compound	symmetry	method	result
tetragonal Hf4N5	#87	r2SCAN meta-GGA	unit-cell volume (18 atoms) 225.9 Å³
monoclinic K2NiV2O7	#3	PBE+U	unit-cell volume 420.5 Å³; number of atoms in the cell 24
cubic Nb6HgSn	#200	SevenNet-l3i5 (machine-learned potential)	unit-cell volume (8 atoms) 151.7 Å³
orthorhombic Ba3Fe2O5	#71	r²SCAN+U	unit-cell volume 336.8 Å³; number of atoms in the cell 20; volume per atom 16.84 Å³
monoclinic Sb2SiO5	#14	r2SCAN meta-GGA	unit-cell volume 559.7 Å³; number of atoms in the cell 32
orthorhombic Cr2Pd2AgAu3	#69	MACE-MPA-0 (machine-learned potential)	unit-cell volume 533.9 Å³; number of formula units Z 4
Ag5Cu2Au	Amm2	r2SCAN meta-GGA	unit-cell volume 512.7 Å³; number of formula units Z 4
hexagonal CsTaNF3	#189	r²SCAN+rVV10	unit-cell volume 321.5 Å³; number of atoms in the cell 18; volume per atom 17.86 Å³
Al	Fm-3m	SevenNet-l3i5 (machine-learned potential)	unit-cell volume 65.87 Å³; number of atoms in the cell 4
ScSbS3	P21/m	PET-OMat-S+D3(BJ) (machine-learned potential)	unit-cell volume 225.4 Å³; number of formula units Z 2
tetragonal Li2AgPSe4	#121	PET-OMAD-S (machine-learned potential)	unit-cell volume (Z = 2) 361.4 Å³; volume per atom 22.59 Å³
hexagonal CsRbNiC2	#187	HISS+SOC	unit-cell volume 127.8 Å³; number of atoms in the cell 5; volume per atom 25.55 Å³
Co5Li	P4/mmm	DFT (PBEsol)	unit-cell volume 65.07 Å³; number of formula units Z 1
Na2Pb2S3	C2/m	LC-ωPBE	unit-cell volume (Z = 2) 394.0 Å³
orthorhombic Ba3H5I	#63	r2SCAN meta-GGA	unit-cell volume (Z = 4) 790.6 Å³; volume per atom 21.96 Å³
tetragonal MnFePd2	#119	r²SCAN+rVV10	unit-cell volume 113.0 Å³; number of formula units Z 2
RhCu3H	P4/mmm	r2SCAN meta-GGA	unit-cell volume (Z = 1) 51.35 Å³
orthorhombic KLi2SbSe2S2	#42	DFT (PBEsol)	unit-cell volume (32 atoms) 795.8 Å³
NaMnSb	P4/nmm	r2SCAN meta-GGA	unit-cell volume 148.2 Å³; number of formula units Z 2
tetragonal Fe2CoPd	#123	DFT-LDA	unit-cell volume (4 atoms) 46.51 Å³
monoclinic C6H14ClNO	#4	r²SCAN+rVV10	unit-cell volume (46 atoms) 388.7 Å³
tetragonal Cu4TiTe4	#121	PET-OMAD-S (machine-learned potential)	unit-cell volume (Z = 2) 417.0 Å³
orthorhombic AlBiTe	#36	r2SCAN meta-GGA	unit-cell volume 406.0 Å³; number of atoms in the cell 12
rock-salt MnO	Fm-3m	optB86b-vdW	unit-cell volume 85.12 Å³; number of formula units Z 4; volume per atom 10.64 Å³
rhombohedral BeCd3STe3	#160	HSE06 hybrid DFT	unit-cell volume (hexagonal axes, 24 atoms) 705.5 Å³
orthorhombic SrCaAuZn	#38	PET-OMAD-S (machine-learned potential)	unit-cell volume 216.7 Å³; number of atoms in the cell 8
Sn4SiSe10	P-3m1	PBE+D3(BJ)	unit-cell volume 368.1 Å³; number of atoms in the cell 15
orthorhombic La2S3	#70	HSE06 hybrid DFT	unit-cell volume 2532 Å³; number of atoms in the cell 80; volume per atom 31.65 Å³
LaCu3Sb2	P21/m	r²SCAN+rVV10	unit-cell volume 1474 Å³; number of formula units Z 12
InSb	-	CHGNet 0.3.0+D3(BJ) (machine-learned potential)	unit-cell volume 282.1 Å³; number of formula units Z 4
tetragonal Pd2AuIn	#123	r2SCAN meta-GGA	unit-cell volume (Z = 1) 66.74 Å³; volume per atom 16.68 Å³
Sr2MnReBi4	I-4m2	PET-OMat-S (machine-learned potential)	unit-cell volume (Z = 2) 459.8 Å³